Calculated properties

Calculations on SrLa12Ni6 (space group Im-3) with r2SCAN yield an average volume per atom of 30.2 Å³/atom.